First-principles data

Fe13Ge3 (#221), +3% strain along the [111] axis, no transverse cell relaxation by PBEsol -> net magnetic moment μ 1.6 μ_B/atom
KSe4Tl2U (#10) by r2SCAN+rVV10 -> net magnetic moment μ 0.0 μ_B/atom
CoCu5 (#123) by optB88-vdW -> net magnetic moment μ 0.3 μ_B/atom
N21Sc8Ti10 (#12) by r2SCAN -> net magnetic moment μ 0.0 μ_B/atom
Cl6KPt (#15) by r2SCAN+rVV10 -> net magnetic moment μ 0.1 μ_B/atom
Be4N6NbV (#1) by r2SCAN -> net magnetic moment μ 0.0 μ_B/atom
CNRe (#187) by r2SCAN -> net magnetic moment μ 0.0 μ_B/atom
Br5MnMo (#15) by rMS-RPBEl -> net magnetic moment μ 0.3 μ_B/atom
Ge4La5Y (#82) by r2SCAN -> net magnetic moment μ 0.0 μ_B/atom
TaTe4Zr (#164) by r2SCAN+rVV10 -> net magnetic moment μ 0.0 μ_B/atom
AlPtV (#194), ferromagnetic configuration by PBEsol (remark: doubtful) -> net magnetic moment μ 0.1 μ_B/atom
Co3ZnGa3 (Pmmm) by r2SCAN -> net magnetic moment μ 0.0 μ_B/atom
Co2Ni(1 0 0) surface (#139), t_film = 6.1 Å by PBEsol -> net magnetic moment μ 1.4 μ_B/atom
F6IrLiNa (#163) by r2SCAN -> net magnetic moment μ 0.1 μ_B/atom
CaO6Rb2Te2 (#166) by r2SCAN -> net magnetic moment μ 0.0 μ_B/atom
AgLi3 (#59) by r2SCAN -> net magnetic moment μ 0.0 μ_B/atom